| compound | symmetry | method | remark | energy relative to the ordered I-42d structure [meV per atom] |
|---|---|---|---|---|
| ordered In0.5Al0.5Bi | Amm2, no. 38 | N12 | doubtful: it includes the strain energy of another functional's geometry | 9.781 |